Crystal, Space group, System, Method, Remark, Result
Al₂BiSbO₈, Immm, -, SOGGA11, -, formation energy from the elements -1.55 eV atom⁻¹
tungstic oxide, P4̄2₁m, "Cl replacing O (ClO), site 4e at 0.24 0.74 0.51", r2SCAN with HSE06 band edges, "further charges may be stable; The perfect crystal gains by a distortion that a defect or a carrier set off in another calculation, so it is probably unstable at 0 K, and these numbers are for the undistorted form", (+/0) charge transition level below the CBM 0.01 eV